[r²SCAN] tetragonal Sr2Ti2P2OF2 (space group I4/mmm): unit-cell volume (Z = 2) = 306.3 Å³, volume per atom = 17.02 Å³